PBEsol against the same mixture relaxed again gives Ti5AuN4 (space group R-3m, No. 166) (compare: mixture) a PBEsol energy relative to the mixture of competing phases of 30 meV/atom.